Computed values

trigonal Sr3Hf2SnO9 [P-3m1]
functional: PBEsol
unit cell volume: 204.3 Å³
number of formula units Z: 1
volume per atom: 13.62 Å³

orthorhombic ZrTi3V2N6 [Pmm2]
functional: GFN1-xTB (tight binding)
volume of the unit cell: 104.1 Å³
number of atoms in the cell: 12
volume per atom: 8.678 Å³

Ta5Cr4 [I4/mmm]
functional: PET-OMat-S (machine-learned potential)
volume of the unit cell (Z = 2): 275.9 Å³
volume per atom: 15.33 Å³

cubic BaAsO3 [Fm-3m]
functional: vdW-DF2
cell volume: 574.6 Å³
number of formula units Z: 8

antifluorite potassium oxide
functional: r2SCAN+D4
cell volume: 256.2 Å³
number of formula units Z: 4

Lu2AuCuGe2 [P3m1]
functional: PET-OMAD-S (machine-learned potential)
cell volume: 110.9 Å³
number of formula units Z: 1

rhombohedral Ca4SSe3 [R-3m]
functional: PET-MAD-S 1.6 (machine-learned potential)
volume of the conventional unit cell (hexagonal axes): 610.8 Å³
number of atoms in the cell: 24

orthorhombic Ca2GaAl [Cmcm]
functional: r2SCAN+D3(BJ)-ATM
unit-cell volume: 386.6 Å³
number of formula units Z: 4